Calculated properties

r2SCAN run on tetragonal HfVAl₂ [P4/mmm, No. 123] finished: volume of the conventional unit cell (Z = 1) = 66.60 Å³
r²SCAN+rVV10 run on monoclinic RbAg₂CuTe₂ [C2/m, No. 12] finished: volume of the conventional unit cell (24 atoms) = 646.1 Å³, volume per atom = 26.92 Å³
r²SCAN+rVV10 run on SrCl2·2H2O [C2/c] finished: volume of the conventional unit cell = 469.8 Å³, number of atoms in the cell = 36
PET-OMAD-S+D3(BJ) (machine-learned potential) run on tetragonal GeS₂ [P4₂/nmc, No. 137] finished: volume of the conventional unit cell = 122.8 Å³, number of formula units Z = 2, volume per atom = 20.46 Å³
r2SCAN run on tetragonal HfNbZn₆ [P4/mmm, No. 123] finished: volume of the conventional unit cell = 123.2 Å³, number of atoms in the cell = 8
SCAN run on monoclinic ordered Sn₀.₅Ge₀.₅ [P2₁, No. 4] finished: volume of the conventional unit cell (12 atoms) = 309.6 Å³
PBEsol run on orthorhombic Hf₂ZrNbO₈ [Pmm2, No. 25] finished: volume of the conventional unit cell = 129.4 Å³, number of atoms in the cell = 12
PBEsol run on tetragonal Ta₃Mo₂Co [P4/mmm, No. 123] finished: volume of the conventional unit cell = 93.28 Å³, number of atoms in the cell = 6, volume per atom = 15.55 Å³
r²SCAN+U run on KMnFeO4 [Pc] finished: volume of the conventional unit cell = 191.4 Å³, number of atoms in the cell = 14
r²SCAN+U run on rhombohedral FeIrO₂ [R-3m, No. 166] finished: volume of the conventional unit cell (hexagonal axes) = 132.8 Å³, number of atoms in the cell = 12
r2SCAN run on cubic Li₂MgGa [F-43m, No. 216] finished: volume of the conventional unit cell = 273.9 Å³, number of atoms in the cell = 16
r2SCAN run on orthorhombic LaRh₃SnB [Cmcm, No. 63] finished: volume of the conventional unit cell = 444.2 Å³, number of atoms in the cell = 24